Computed values

1. monoclinic ZnBe$_2$Te$_3$ (zinc beryllium telluride) (space group Cc): r2SCAN isochoric heat capacity C$_V$ at T = 50 K 45.0 J/(mol K), isochoric heat capacity C$_V$ at T = 100 K 81.0 J/(mol K), isochoric heat capacity C$_V$ at T = 200 K 116.4 J/(mol K), isochoric heat capacity C$_V$ at T = 298 K 131.4 J/(mol K), isochoric heat capacity C$_V$ at T = 600 K 144.6 J/(mol K), isochoric heat capacity C$_V$ at T = 1000 K 147.6 J/(mol K)
2. cubic Mn$_2$RuGe (manganese ruthenium germanide) (space group F-43m): r2SCAN energy above the ground-state hull 35 meV per atom, E$_{coh}$ per atom 4.38 eV per atom, electronic density of states at the Fermi level N(E$_F$) 0.64 per eV per atom, unenhanced Sommerfeld coefficient γ 6.04 mJ/(mol K²), density 8.71 g/cm3
3. tetragonal intermetallic RuAl$_2$ (space group I4/mmm): PBEsol+DMFT Sommerfeld coefficient 0.666 mJ/(mol K²)
4. triclinic intermetallic AgAu$_9$Sn$_2$ (space group P-1): r2SCAN energy above the ground-state hull 85 meV per atom, E$_{coh}$ per atom 3.33 eV per atom, electronic density of states at the Fermi level N(E$_F$) 0.31 per eV per atom, unenhanced Sommerfeld coefficient γ 8.8 mJ/(mol K²), density 14.31 g/cm3, E$_{form}$ (SOC) 0.023 eV per atom
5. rhombohedral intermetallic TiTa$_4$ (space group R-3m), -3.6% biaxial strain in the (0001) plane: PBEsol+DMFT Sommerfeld coefficient 20.575 mJ/(mol K²)
6. orthorhombic MnFe$_2$CoP$_2$ (manganese iron cobalt phosphide) (space group Pmc2$_1$): r2SCAN energy above the ground-state hull 0.0 meV per atom, E$_{coh}$ per atom 4.50 eV per atom, electronic density of states at the Fermi level N(E$_F$) 0.17 per eV per atom, unenhanced Sommerfeld coefficient γ 2.40 mJ/(mol K²), density 7.12 g/cm3
7. tetragonal Dy$_2$AlGe$_2$ (dysprosium aluminum germanide) (space group P4/mbm): r2SCAN energy above the ground-state hull 18 meV per atom, electronic density of states at the Fermi level N(E$_F$) 0.32 per eV per atom, unenhanced Sommerfeld coefficient γ 3.80 mJ/(mol K²), density 7.93 g/cm3
8. hexagonal W$_2$MoCrN$_4$ (tungsten molybdenum chromium nitride) (space group P-6m2), (11-20) facet, 5.6 Å film: PBEsol+DMFT Sommerfeld coefficient 25.568 mJ/(mol K²)